Computed values

Calculations on Rb<sub>2</sub>CaP<sub>4</sub>O<sub>12</sub> (space group I-4, #82) with r2SCAN yield a nearest-neighbour P–O distance of 1.48 Å, a nearest-neighbour Ca–O distance of 2.42 Å and a nearest-neighbour Rb–O distance of 2.82 Å. With r2SCAN, we obtain for ZrZnInAl (space group Pmmm, #47) a nearest-neighbour Zn–In distance of 2.93 Å and a nearest-neighbour Zr–Al distance of 2.93 Å. With r2SCAN, we obtain for YNi<sub>3</sub>Zn<sub>2</sub> (space group Cmmm, #65) a d<sub>NN</sub>(Ni–Ni) of 2.43 Å, a nearest-neighbour Ni–Zn distance of 2.47 Å and a nearest-neighbour Y–Ni distance of 2.87 Å. Calculations on CeCuGe<sub>2</sub> (space group Cmcm, #63) with r2SCAN yield a nearest-neighbour Cu–Ge distance of 2.36 Å and a nearest-neighbour Ce–Ge distance of 3.21 Å. Calculations on CuIr<sub>2</sub>O<sub>6</sub> (space group P321, #150) with r2SCAN yield a nearest-neighbour Cu–O distance of 1.95 Å and a nearest-neighbour Ir–O distance of 1.95 Å. With r2SCAN, we obtain for VFe2Pt2 (space group C2/m) a nearest-neighbour Fe–Pt distance of 2.65 Å and a nearest-neighbour V–Fe distance of 2.67 Å. Calculations on Ca<sub>2</sub>Ru<sub>3</sub>RhSi<sub>4</sub> (space group P-4m2, #115) with r2SCAN yield a nearest-neighbour Ru–Si distance of 2.36 Å, a nearest-neighbour Rh–Si distance of 2.37 Å and a nearest-neighbour Ca–Ru distance of 3.18 Å. With r2SCAN, we obtain for Ra<sub>3</sub>EuNb<sub>2</sub>O<sub>9</sub> (space group P-3m1, #164) a nearest-neighbour Nb–O distance of 1.93 Å, a nearest-neighbour Eu–O distance of 2.36 Å and a nearest-neighbour Ra–O distance of 2.97 Å. With r2SCAN+U+rVV10, we obtain for NaInTiCl<sub>6</sub> (space group P312, #149) a nearest-neighbour Ti–Cl distance of 2.36 Å, a nearest-neighbour Na–Cl distance of 2.73 Å and a nearest-neighbour In–Cl distance of 3.05 Å. With r2SCAN+rVV10, we obtain for C<sub>15</sub>H<sub>17</sub>FN<sub>2</sub>O<sub>2</sub> (space group P-1, #2) a nearest-neighbour C–H distance of 1.08 Å, a nearest-neighbour C–O distance of 1.22 Å, a nearest-neighbour C–N distance of 1.29 Å, a nearest-neighbour C–F distance of 1.35 Å and a d<sub>NN</sub>(C–C) of 1.38 Å. With r2SCAN, we obtain for SiC (space group P3m1) a nearest-neighbour Si–C distance of 1.88 Å. With r2SCAN, we obtain for AmVS<sub>3</sub> (space group Pnma, #62) a nearest-neighbour V–S distance of 2.31 Å and a nearest-neighbour Am–S distance of 2.94 Å. Calculations on Mg<sub>3</sub>ZrRh<sub>4</sub> (space group P4/mmm, #123) with r2SCAN yield a nearest-neighbour Mg–Rh distance of 2.71 Å and a nearest-neighbour Zr–Rh distance of 2.72 Å. Calculations on Ra<sub>2</sub>EuSbO<sub>6</sub> (space group Fm-3m, #225) with r2SCAN yield a nearest-neighbour Sb–O distance of 2.00 Å, a nearest-neighbour Eu–O distance of 2.29 Å and a nearest-neighbour Ra–O distance of 3.04 Å. Calculations on Ta5NbC6 (space group C2/m) with r2SCAN yield a nearest-neighbour Ta–C distance of 2.22 Å and a nearest-neighbour Nb–C distance of 2.25 Å. With r2SCAN, we obtain for Ta<sub>2</sub>Rh<sub>5</sub>Pt (space group Pbam, #55) a nearest-neighbour Ta–Rh distance of 2.70 Å, a d<sub>NN</sub>(Rh–Rh) of 2.73 Å and a nearest-neighbour Rh–Pt distance of 2.74 Å.